At the DFT (r2SCAN) level, MgZnSeS (P3m1) shows a S quadrupolar coupling magnitude of 8.79 MHz and a highest NQR transition frequency for S of 4.40 MHz.

At the r2SCAN+U level, Fr₃VCl₆·4H₂O (Immm) shows an O quadrupolar coupling magnitude of 8.79 MHz, a highest NQR transition frequency for O of 2.51 MHz, a H-site Vzz of 3.14 ×10²¹ V/m², an EFG asymmetry (H) of 0.15, a H quadrupolar coupling magnitude of 0.217 MHz and a highest NQR transition frequency for H of 0.171 MHz.

At the DFT (r2SCAN) level, BaLa₂In₂ (P4/mbm) shows a La quadrupolar coupling magnitude of 42.9 MHz, a highest NQR transition frequency for La of 8.45 MHz, an In-site Vzz of -13.1 ×10²¹ V/m², an EFG asymmetry (In) of 0.88, an In quadrupolar coupling magnitude of 245 MHz and a highest NQR transition frequency for In of 38.2 MHz.

According to DFT (r2SCAN), MgCuIn₃ (P2₁/c) has a Cu quadrupolar coupling magnitude of 3.87 MHz and a highest NQR transition frequency for Cu of 1.96 MHz.

At the DFT (r2SCAN) level, Ti₂Ni₂Cu (P4/mbm) shows a Ni quadrupolar coupling magnitude of 21.5 MHz, a highest NQR transition frequency for Ni of 10.9 MHz, a Cu-site Vzz of 3.95 ×10²¹ V/m², an EFG asymmetry (Cu) of 0.00, a Cu quadrupolar coupling magnitude of 21.0 MHz and a highest NQR transition frequency for Cu of 10.5 MHz.

According to r2SCAN+rVV10, MnZrTe₄ (P2/m) has a Zr quadrupolar coupling magnitude of 13.0 MHz and a highest NQR transition frequency for Zr of 3.49 MHz.

According to r2SCAN+U, Rb₂Na₄Co₂O₅ (P4₂/mnm) has a Co quadrupolar coupling magnitude of 41.8 MHz and a highest NQR transition frequency for Co of 8.52 MHz.

According to DFT (r2SCAN), ZrRu2RhB (P4/mmm) has a B quadrupolar coupling magnitude of 0.125 MHz and a highest NQR transition frequency for B of 0.062 MHz.

According to DFT (r2SCAN), ZrNiAl₄ (Cmcm) has a Ni quadrupolar coupling magnitude of 10.2 MHz and a highest NQR transition frequency for Ni of 5.78 MHz.

At the DFT (r2SCAN) level, Ti₂CuGa (P4/mmm) shows a Cu quadrupolar coupling magnitude of 18.0 MHz, a highest NQR transition frequency for Cu of 9.00 MHz, a Ga-site Vzz of -8.67 ×10²¹ V/m², an EFG asymmetry (Ga) of 0.00, a Ga quadrupolar coupling magnitude of 35.8 MHz and a highest NQR transition frequency for Ga of 17.9 MHz.

At the DFT (r2SCAN) level, SrCaSnN (Cmcm) shows a N quadrupolar coupling magnitude of 0.466 MHz and a highest NQR transition frequency for N of 0.380 MHz.

According to DFT (r2SCAN), CaGa2Se2S2 (Cccm) has a S quadrupolar coupling magnitude of 14.5 MHz and a highest NQR transition frequency for S of 7.60 MHz.

According to DFT (r2SCAN), Mg₂PdGa₆ (C2/m) has a Pd quadrupolar coupling magnitude of 37.2 MHz and a highest NQR transition frequency for Pd of 11.1 MHz.

According to r2SCAN+U, BaBe₂MnCl₈ (R3̄) has a Be quadrupolar coupling magnitude of 0.041 MHz, a highest NQR transition frequency for Be of 0.020 MHz, a Mn-site Vzz of -0.72 ×10²¹ V/m², an EFG asymmetry (Mn) of 0.00, a Mn quadrupolar coupling magnitude of 5.73 MHz and a highest NQR transition frequency for Mn of 1.72 MHz.

According to DFT (r2SCAN), SrLaPt₈B₂ (P6/mmm) has a La quadrupolar coupling magnitude of 82.2 MHz, a highest NQR transition frequency for La of 17.6 MHz and an EFG asymmetry (B) of 0.00.

According to r2SCAN+U, Ba₂Zn₂Ga₂Cr₇Sn₂O₂₂ (P3̄m1) has a Zn quadrupolar coupling magnitude of 4.36 MHz, a highest NQR transition frequency for Zn of 1.31 MHz, a Ga-site Vzz of 7.80 ×10²¹ V/m², an EFG asymmetry (Ga) of 0.00, a Ga quadrupolar coupling magnitude of 32.3 MHz and a highest NQR transition frequency for Ga of 16.1 MHz.

At the DFT (r2SCAN) level, CaGaAlS₄ (Cmcm) shows a Ga quadrupolar coupling magnitude of 13.2 MHz, a highest NQR transition frequency for Ga of 7.37 MHz, an Al-site Vzz of 0.97 ×10²¹ V/m², an EFG asymmetry (Al) of 0.60, an Al quadrupolar coupling magnitude of 3.43 MHz and a highest NQR transition frequency for Al of 0.969 MHz.

According to r2SCAN+rVV10, Cs₂Li₂VTe₄ (C222) has a V quadrupolar coupling magnitude of 7.21 MHz, a highest NQR transition frequency for V of 1.54 MHz, a Te-site Vzz of -6.72 ×10²¹ V/m² and an EFG asymmetry (Te) of 0.96.

At the DFT (r2SCAN) level, BaSrIn (I4mm) shows a Sr quadrupolar coupling magnitude of 19.2 MHz and a highest NQR transition frequency for Sr of 3.20 MHz.

At the DFT (r2SCAN) level, Y4GaS2 (Cmcm) shows a S quadrupolar coupling magnitude of 1.67 MHz and a highest NQR transition frequency for S of 0.893 MHz.

According to DFT (r2SCAN), Ba₂PdAg₃In₄ (P4̄m2) has a Pd quadrupolar coupling magnitude of 100 MHz and a highest NQR transition frequency for Pd of 30.0 MHz.

At the r2SCAN+rVV10 level, CsLiAg₂Cl₄ (I4̄2m) shows a Cl quadrupolar coupling magnitude of 17.4 MHz and a highest NQR transition frequency for Cl of 9.11 MHz.

At the DFT (r2SCAN) level, Sc₂V₂C₃ (C2/m) shows a V quadrupolar coupling magnitude of 10.1 MHz and a highest NQR transition frequency for V of 2.11 MHz.

At the r2SCAN+rVV10 level, BaLaCuTeSe₂ (Cmcm) shows a La quadrupolar coupling magnitude of 18.6 MHz, a highest NQR transition frequency for La of 3.74 MHz, a Cu-site Vzz of -1.25 ×10²¹ V/m², an EFG asymmetry (Cu) of 0.84, a Cu quadrupolar coupling magnitude of 6.64 MHz and a highest NQR transition frequency for Cu of 3.69 MHz.